Simulation summary

r2SCAN+rVV10 predicts that KLiGa2Br8 (space group R-3) has an energy above the convex hull of 12 meV/atom, an E_coh per atom of 2.98 eV atom⁻¹ and a density of 3.87 g/cm3.
r²SCAN gives TaW2Fe9 (space group R-3m) a Ta atomic magnetic moment μ(Ta) of -0.50 μ_B and a W atomic magnetic moment μ(W) of -0.08 μ_B.
r²SCAN predicts that Sr2Pt4AuGe3 (space group P-4m2) has a bandgap calculated with spin–orbit coupling (SOC) of 0.00 eV.
PET-OMat-S (machine-learned potential) gives In2Ga2N3Sb (space group R3m) a lowest zone-centre optic mode frequency (negative when imaginary) of 48.07 cm⁻¹.
r²SCAN predicts that KAg2PaTe4 (space group C2/m) has a density of 6.19 g/cm3 and an E_coh per atom of 3.55 eV atom⁻¹.
r²SCAN predicts that CaMgAu2Al (space group I-4m2) has a bulk resistivity times mean free path along the axis where the product is largest of 16.2 ×10⁻¹⁶ Ω m².
r²SCAN gives ScRuPdSn (space group F-43m) a plasma frequency of 4.58 eV, a Fermi-surface rms average of vF of 4.24 ×10⁵ m/s, a resistivity–mean free path product (ρλ) of 10.5 ×10⁻¹⁶ Ω m² and a degree of spin polarization of the current of 10 %.
r²SCAN gives ErRh3Ge2 (space group Imma) an elastic shear modulus of 84 GPa and a Young's modulus (Y) of 215 GPa.
r2SCAN + spin-orbit coupling predicts that conduction electrons in Ba3In2O5Te (space group P4/mmm) (remark: The undoped crystal's own electrons and holes change the coefficient by 10 μV/K or more up to 10¹⁹ per cm³ at 300 K, up to 10¹⁹ at 600 K and up to 10¹⁹ at 900 K, and the second set's often at heavier doping and lower temperature too. Those values hang on the gap, and on giving electrons and holes the same relaxation time. r2SCAN usually makes a gap too narrow. HSE06 gives these bands a gap of 0.42 eV) has a Seebeck coefficient S at T = 600 K and doping concentration 1e+18 cm⁻³ of -69 μV/K, a Seebeck coefficient S at T = 600 K and doping concentration 1e+19 cm⁻³ of -94 μV/K and a Seebeck coefficient S at T = 600 K and doping concentration 1e+20 cm⁻³ of -66 μV/K.
r²SCAN gives Sc5Ru4Sn (space group P4/mmm) a N(EF) of 0.44 per eV per atom.
r2SCAN+rVV10 predicts that C24H24N4O4Si (space group P-1) has a mh* (16° from b*) of 7.5 m0, a mh* (19° from a) of 14 m0 and a hole effective mass at 12° from the c axis of 48 m0.
PBEsol on HSE06 bands + spin-orbit coupling predicts that valence-band holes in tetragonal ZrO2 (remark: The mobility isn't shown to be converged with the carriers' mesh of wavevectors; At their thermal speed the carriers would travel less than 0.5 nm between collisions, so transport in bands, which the calculation assumes, doesn't hold) has a drift mobility at 300 K of 3.6 cm² V⁻¹ s⁻¹, a μw (300 K) of 94 cm² V⁻¹ s⁻¹, a diffusion constant at 300 K of 0.093 cm²/s, a carrier momentum relaxation time τm at T = 300 K of 4.0 fs, a conductivity effective mass m*c at T = 300 K of 2.0 m0 and an all-valley density-of-states mass m_DOS at 300 K of 8.8 m0.